Calculated properties

marcasite-type FeSe2 was studied in HSE06+D3, where its C33 equals 243 GPa, its C44 equals 80.4 GPa and its C66 equals 132 GPa.
Within vdW-DF2, FrKBr2 (R-3m, rhombohedral) is found to have an atomic volume of 45.0 Å3/atom.
Within HSE06, delta-SrSiO3 is found to have a computed smallest direct gap of 6.19 eV and a computed band-gap energy (incl. SOC) of 6.19 eV.
Within HSE12s, Cs2RuBr5Cl (I4mm, tetragonal) is found to have a maximum local spin moment of 1.788 μ_B.
Sr2CdGe2OS6 (P-42_1m, tetragonal) was studied in r2SCAN+D4, where its enthalpy of formation equals -1.43 eV per atom.
La4FeAu (C2/c) was studied in r2SCAN, where its maximum ρλ over the transport axes equals 38.6 ×10⁻¹⁶ Ω m² and its spin polarization P of the electric current equals 14 %.
Within r2SCAN, Rh3Bi2S2 (I2_13, cubic) is found to have a closest Rh–S contact distance of 2.30 angstrom and a closest Rh–Bi contact distance of 2.83 angstrom.
ordered Ga0.75Al0.25P0.625Sb0.375 (R3m, rhombohedral) (-0.8% biaxial strain parallel to (11-20)) was studied in PBEsol, where its computed band gap equals 0.00 eV.
Within HSE06 + spin-orbit coupling, hole-type charge carriers in CuPtPS2 (Cmc2_1, orthorhombic) is found to have a S at carrier concentration 1e+18 cm⁻³ and T = 900 K of 213 uV/K, a S at carrier concentration 1e+19 cm⁻³ and T = 900 K of 345 uV/K, a S at carrier concentration 1e+20 cm⁻³ and T = 900 K of 176 uV/K and a S at carrier concentration 1e+21 cm⁻³ and T = 900 K of 77 uV/K.
Within r2SCAN, Rh3B2 (Fdd2, orthorhombic) is found to have a CIELAB lightness L* of 77, a CIELAB a* of 2, a CIE b* of 4 and a C*ab of 4.
Within HSE06, MnTeO3 (Pnma, orthorhombic) is found to have a computed smallest direct gap of 4.12 eV and a computed band-gap energy (incl. SOC) of 3.95 eV.
Within r2SCAN, IrIn6Ge2 (P-62m) is found to have an unscreened Drude plasma frequency ħω_p of 4.86 eV, a minimum unscreened plasma energy over polarizations of 4.25 eV, a ħω of the lowest plasmon of 12.87 eV, a plasmonic figure of merit −ε′/ε″ at 633 nm of 0.37, a solar energy absorption of an opaque layer of 29 % and a luminous transmittance T_lum for a 10 nm thin film of 12 %.
HfZrMo2 (Fm-3m) (on the lattice of HfTaMo2) was studied in PBEsol (remark: doubtful), where its electron-phonon coupling strength λ equals 1.822 and its average distance an electron travels between collisions at room temperature equals 1.908 nm.
LaGdH2Cl4 (P-6m2) was studied in r2SCAN+rVV10, where its atomic volume equals 21.4 Å3/atom.
Within HSE06, K2U3TaO12 (C2/m, monoclinic) is found to have a computed smallest direct gap of 2.91 eV.
Within a learned potential, a-Al2O3–Ta2O5–SiO2 (51.8 mol% Al2O3, 23.7 mol% Ta2O5, 24.6 mol% SiO2) is found to have a density (d) of 4.344 g/cm3, an atomic density of 75.718 atoms/nm³ and an average cation coordination of 4.630.